First-principles data

formula  space group  functional  result
LiBa$_{2}$AlO$_{4}$  P2$_{1}$/m, #11  r²SCAN  formation energy relative to the convex hull 0.0 meV/atom; cohesive energy (E$_{coh}$) 5.49 eV atom⁻¹; crystal density 5.07 g/cm³
C$_{8}$H$_{12}$N$_{6}$NiO$_{2}$S$_{2}$  P2$_{1}$/c, #14  r²SCAN+rVV10  formation energy relative to the convex hull 319 meV/atom; cohesive energy (E$_{coh}$) 4.45 eV atom⁻¹; crystal density 1.65 g/cm³
FrSb$_{2}$Te$_{4}$  P$\bar{1}$, #2  r²SCAN+rVV10  formation energy relative to the convex hull 0.0 meV/atom; crystal density 6.16 g/cm³; formation enthalpy with spin-orbit coupling -0.405 eV atom⁻¹
LiZnF$_{3}$  R3c, #161  r²SCAN  formation energy relative to the convex hull 6 meV/atom; cohesive energy (E$_{coh}$) 3.95 eV atom⁻¹; crystal density 4.21 g/cm³
NpSnBr$_{5}$  P2$_{1}$/m, #11  r²SCAN+rVV10  formation energy relative to the convex hull 57 meV/atom; cohesive energy (E$_{coh}$) 3.67 eV atom⁻¹; crystal density 5.53 g/cm³; formation enthalpy with spin-orbit coupling -1.376 eV atom⁻¹
PbHfGe$_{2}$O$_{7}$  C2, #5  r²SCAN  formation energy relative to the convex hull 32 meV/atom; cohesive energy (E$_{coh}$) 5.61 eV atom⁻¹; crystal density 6.99 g/cm³; formation enthalpy with spin-orbit coupling -2.226 eV atom⁻¹
C$_{10}$H$_{11}$ClO$_{3}$  Cc, #9  r²SCAN+rVV10  formation energy relative to the convex hull 250 meV/atom; cohesive energy (E$_{coh}$) 4.76 eV atom⁻¹; crystal density 1.58 g/cm³
CaCuAs  P6$_{3}$/mmc, #194  r²SCAN  formation energy relative to the convex hull 0.0 meV/atom; cohesive energy (E$_{coh}$) 3.90 eV atom⁻¹; crystal density 4.98 g/cm³
C$_{14}$H$_{13}$NO$_{4}$S  P$\bar{1}$, #2  r²SCAN+rVV10  formation energy relative to the convex hull 203 meV/atom; cohesive energy (E$_{coh}$) 5.03 eV atom⁻¹; crystal density 1.54 g/cm³
CH$_{2}$CoO$_{3}$  R$\bar{3}$, #148  r²SCAN+U+rVV10  formation energy relative to the convex hull 87 meV/atom; crystal density 2.70 g/cm³
Rb$_{3}$NiO$_{3}$  C2/m, #12  r²SCAN+U  formation energy relative to the convex hull 0.0 meV/atom; crystal density 4.37 g/cm³
Ni$_{3}$Mn$_{2}$Nb(PO$_{4}$)$_{6}$  P1, #1  r²SCAN+U  formation energy relative to the convex hull 117 meV/atom; crystal density 3.63 g/cm³
Sr3Cu2O4Cl2  I4/mmm  r²SCAN+U  formation energy relative to the convex hull 0.0 meV/atom; crystal density 4.94 g/cm³
Ca$_{4}$GaSb  Pnma, #62  r²SCAN  formation energy relative to the convex hull 0.0 meV/atom; cohesive energy (E$_{coh}$) 3.03 eV atom⁻¹; crystal density 3.19 g/cm³; formation enthalpy with spin-orbit coupling -0.746 eV atom⁻¹
WSe6AtCl6  P-1  r²SCAN+rVV10  formation energy relative to the convex hull 3 meV/atom; crystal density 4.61 g/cm³; formation enthalpy with spin-orbit coupling -0.562 eV atom⁻¹
KCu(CO3)F  Pmc21  r²SCAN  formation energy relative to the convex hull 0.0 meV/atom; cohesive energy (E$_{coh}$) 4.82 eV atom⁻¹; crystal density 3.35 g/cm³